First-principles data

Q: What does r2SCAN+U give for NiAu2F8 (P21/c, monoclinic)?
A: The rms displacement along one axis at 0 K (Ni) is 0.043 Å, the rms displacement along one axis at 0 K (Au) is 0.034 Å and the rms displacement along one axis at 0 K (F) is 0.066 Å.

Q: What does r2SCAN give for the (10-10) surface of Sc4RhCu2Ga (R-3m) (4.0 Å film)?
A: The density of states within about 0.2 eV of the Fermi level is 0.966 states/eV per atom.